## Ni2 Pd1 Sc4 [R-3m]
r2SCAN results
bulk resistivity times mean free path along the axis where the product is largest: 13.6 ×10⁻¹⁶ Ω m²
transport spin polarisation: 10 %

## Mn1 O6 Sr2 Ta1 [P2_1/c]
r2SCAN+U results
electric field gradient (EFG) Vzz at strontium nuclei: -3.02 ×10²¹ V/m²
ηQ(Sr): 0.70
Sr quadrupolar coupling magnitude: 22.3 MHz
highest nuclear quadrupole resonance frequency of strontium: 3.57 MHz
electric field gradient (EFG) Vzz at manganese nuclei: -3.62 ×10²¹ V/m²
ηQ(Mn): 0.09

## Al1 Sb2 Ti6 [P-62m], lattice parameters set to Ti6SnSb2 values
r2SCAN results
mean nearest-neighbour distance: 2.706 angstrom
average nearest-neighbor distance at the 9-coordinate Al site: 2.652 angstrom

## Co3Ge2 [Cmcm]
r2SCAN results
bulk resistivity times mean free path along the axis where the product is largest: 31.5 ×10⁻¹⁶ Ω m²
transport spin polarisation: 44 %

## N2 Zn3 [P-3m1]
LDA results
near-Fermi-level density of states (DOS, window half-width ≈ 0.2 eV): 0.030 states/eV per atom

## In1 O1 Sc2 Y1 [P4/mmm]
r2SCAN results
E_form: -1.57 eV atom⁻¹

## beta-Si3N4 [P63/m], Nb substituting for Si, 4.17% Nb
r2SCAN+rVV10 results
total spin moment per cell: 1 μ_B

## Ag1 F12 K6 [R-3]
r2SCAN results
energy above the convex hull: 53 meV/atom
cohesive energy (E_coh): 3.14 eV atom⁻¹
volumetric mass density: 2.63 g/cm³

## Ca1 O3 S1 [R-3]
r2SCAN results
volumetric mass density: 2.64 g/cm³
E_hull (compound itself excluded from the hull): 129 meV/atom
cohesive energy (E_coh): 4.98 eV atom⁻¹

## Ge1 Sc2 [P4/nmm]
PBEsol results
near-Fermi-level density of states (DOS, window half-width ≈ 0.2 eV): 0.802 states/eV per atom
arithmetic mean of the Voigt and Reuss shear moduli: 54.07 GPa
Young's modulus (Voigt–Reuss–Hill average): 133.4 GPa
elastic stiffness coefficient c11: 124.1 GPa
elastic stiffness coefficient c12: 60.49 GPa
elastic stiffness coefficient c13: 45.77 GPa

## Ge2W2Mo3N4Te6S2 [P3]
MPB, on r2SCAN with the gap of HSE06 results
minimum pitch between two waveguides at 1550 nm: 938 nm

## IrO2(110)/YSb(100) junction
r2SCAN+rVV10 results
W_sep: 2.42 J/m2
minimum interfacial distance: 2.19 angstrom
ΔΦ (IrO2 relative to YSb): 1.93 eV

## Ni2Si(001)/CuPN2(110) junction
r2SCAN+rVV10 results
remark: this method failed a lab check: work of separation
W_sep: 2.56 J/m2

## Ba1 Fe2 O8 P2 [P3_121]
r2SCAN+U results
number of 2p electrons per oxygen atom in filled states: 5.1
occupied O 2p band center relative to the valence band maximum: -4.35 eV

## Ag2 S3 Si1 [Cmc2_1]
r2SCAN results
volumetric mass density: 4.42 g/cm³
E_hull (compound itself excluded from the hull): 12 meV/atom
cohesive energy (E_coh): 3.67 eV atom⁻¹
expt.: Ag2 S3 Si1 (monoclinic, P21/c): density 4.3988 g/cm³ (calculated from X-ray cell)

## F2 O4 Pb2 Se1 [C2/c]
r2SCAN results
avg. on-site spring constant k of Pb: 85 N/m
avg. on-site spring constant k of Se: 905 N/m
avg. on-site spring constant k of O: 240 N/m
avg. on-site spring constant k of F: 51 N/m